1. tetragonal Hf-Cr-Ag compound Hf2CrAg (space group P4/mmm, No. 123): MACE-MPA-0 (machine-learned potential) conventional cell volume 73.02 Å³, number of formula units Z 1, volume per atom 18.26 Å³